{"formula": "Ba₆MgAg₃", "sg": "P2₁/m, no. 11", "xc": "DFT-r2SCAN", "shortest Ag–Ag distance [Å]": 2.86, "minimum Mg–Ag interatomic distance [Å]": 3.12, "minimum Ba–Ag interatomic distance [Å]": 3.35}
{"formula": "BaSn₂S₃", "sg": "P2₁/m, no. 11", "xc": "r2SCAN+rVV10", "minimum Sn–S interatomic distance [Å]": 2.45, "minimum Ba–S interatomic distance [Å]": 3.16}
{"formula": "La4Rh3", "sg": "I-43d", "xc": "DFT-r2SCAN", "minimum La–Rh interatomic distance [Å]": 2.84}
{"formula": "MgAu₂In", "sg": "P2/m, no. 10", "xc": "DFT-r2SCAN", "minimum Mg–Au interatomic distance [Å]": 2.83, "minimum Au–In interatomic distance [Å]": 2.97}
{"formula": "LiDy₂CuO₂Se₂", "sg": "P4̄m2, no. 115", "xc": "DFT-r2SCAN", "minimum Dy–O interatomic distance [Å]": 2.23, "minimum Cu–Se interatomic distance [Å]": 2.49, "minimum Li–Se interatomic distance [Å]": 2.49}
{"formula": "Sr2Ag2In", "sg": "C2/m", "xc": "DFT-r2SCAN", "shortest Ag–Ag distance [Å]": 2.81, "minimum Ag–In interatomic distance [Å]": 2.82, "minimum Sr–Ag interatomic distance [Å]": 3.33}
{"formula": "Zr₂TiSnO₈", "sg": "P2, no. 3", "xc": "DFT-r2SCAN", "minimum Ti–O interatomic distance [Å]": 1.87, "minimum Zr–O interatomic distance [Å]": 2.01, "minimum Sn–O interatomic distance [Å]": 2.03}
{"formula": "WPd₁₂Ga₃", "sg": "P4/mmm, no. 123", "xc": "DFT-r2SCAN", "minimum Pd–Ga interatomic distance [Å]": 2.64, "shortest Pd–Pd distance [Å]": 2.71, "minimum W–Pd interatomic distance [Å]": 2.71}
{"formula": "La₂Mg₃Pd₂Al", "sg": "Cm, no. 8", "xc": "DFT-r2SCAN", "minimum Pd–Al interatomic distance [Å]": 2.66, "minimum Mg–Pd interatomic distance [Å]": 2.69, "minimum La–Pd interatomic distance [Å]": 2.81}
{"formula": "Co₂NiZn", "sg": "P4mm, no. 99", "xc": "DFT-r2SCAN", "shortest Co–Co distance [Å]": 2.44, "minimum Co–Ni interatomic distance [Å]": 2.46, "minimum Ni–Zn interatomic distance [Å]": 2.53}
{"formula": "RaGaAlO4", "sg": "P321", "xc": "DFT-r2SCAN", "minimum Al–O interatomic distance [Å]": 1.75, "minimum Ga–O interatomic distance [Å]": 1.83, "minimum Ra–O interatomic distance [Å]": 2.92}
{"formula": "LiNiGeO4", "sg": "Imma", "xc": "r2SCAN+U", "minimum Ge–O interatomic distance [Å]": 1.89, "minimum Ni–O interatomic distance [Å]": 1.90, "minimum Li–O interatomic distance [Å]": 1.92}